Simulation summary

When Sr–Al–Si–O glass (15.1 at.% Sr, 14.3 at.% Al, 11.4 at.% Si and 59.3 at.% O) is calculated with r2SCAN+rVV10 (remark: a learned potential made the glass), the density (d) is 3.425 g/cm^3, the modulus of elasticity in tension is 69.690 GPa, the cation coordination number (mean) is 5.038, the average bond length d_avg is 2.144 Å and the formation energy E_f is -3.230 eV/atom.
When InZn2NS2 in No. 36 is calculated with r2SCAN+rVV10, the theoretical density is 4.99 g/cm^3, the ΔE vs. competing phases is 34 meV atom⁻¹ and the atomisation energy per atom is 3.49 eV/atom.
We ran r2SCAN+rVV10 on Ga4CdAs4S in No. 160 and found that its theoretical density is 5.23 g/cm^3, its ΔE vs. competing phases is 7 meV atom⁻¹ and its atomisation energy per atom is 3.38 eV/atom.
When Cu2TeCl2 in No. 146 is calculated with r2SCAN+rVV10, the theoretical density is 4.20 g/cm^3, the ΔE vs. competing phases is 71 meV atom⁻¹ and the atomisation energy per atom is 3.14 eV/atom.
We ran r2SCAN+rVV10 on Zn2Sb3I in No. 15 and found that its theoretical density is 5.91 g/cm^3, its ΔE vs. competing phases is 10 meV atom⁻¹ and its atomisation energy per atom is 2.40 eV/atom.
When ScHfC2N5 in No. 11 is calculated with r2SCAN+rVV10, the theoretical density is 5.47 g/cm^3, the ΔE vs. competing phases is 103 meV atom⁻¹ and the atomisation energy per atom is 6.55 eV/atom.
When amorphous Zr47La28Y25 oxide is calculated with r2SCAN+rVV10 (remark: a learned potential made the glass), the mass per unit volume is 5.68 g/cm^3.
When Zn38.1Al9.5O52.4 glass is calculated with r2SCAN+rVV10 (remark: a learned potential made the glass), the mass per unit volume is 4.96 g/cm^3.